DFT results

The (10-11) surface of C49O (R3m) was studied in DFT-r2SCAN (remark: may be polar), where its surface energy equals 3.8 J/m2. The (1 0 2) surface of chalcopyrite CGSe was studied in DFT-r2SCAN, where its surface energy equals 0.5 J/m2.